DFT results

1. tetragonal Ca4Sb2Te (No. 122): r2SCAN+rVV10 volumetric mass density 4.20 g/cm3, energy above the lowest-energy combination of other phases -21 meV per atom, cohesive energy per atom 3.86 eV atom⁻¹
2. monoclinic Sr2CoO4 (No. 14): r2SCAN+U shifted to the HSE06 gap refractive index extrapolated to infinite wavelength 2.02, high-frequency dielectric constant 4.07, refractive index n (λ = 589 nm) 2.14, Δn (long-wavelength limit) 0.080, birefringence Δn at 589 nm 0.096, Abbe coefficient 9.5
3. monoclinic C10H18CoN2O8 (No. 14): r2SCAN+rVV10 enthalpy of formation -0.52 eV atom⁻¹
4. monoclinic Mn2GeWO6 (No. 14): r2SCAN+U energy of the lowest non-ferromagnetic order relative to the ferromagnetic state -61.8 meV per magnetic atom
5. rhombohedral TlTmSe2 (No. 166): r2SCAN+rVV10 (remark: without LO-TO splitting) highest optical phonon frequency at Γ 170 cm^-1
6. orthorhombic CuTaS3 (No. 62), conduction-band electrons: HSE06+SOC maximum PF/τ at 300 K 13 ×10¹⁰ W/(m K² s), maximum PF/τ at 600 K 24 ×10¹⁰ W/(m K² s), maximum PF/τ at 900 K 36 ×10¹⁰ W/(m K² s)
7. cubic Rb2KGaF6: mBJ computed Eg (direct) 9.660 eV
8. V3FeGa2 (Cmmm): r²SCAN nearest-neighbour spacing d(V–V) 2.58 Å, minimum vanadium–iron bond distance d_min 2.61 Å, nearest-neighbour spacing d(Ga–Ga) 2.62 Å, minimum iron–gallium bond distance d_min 2.63 Å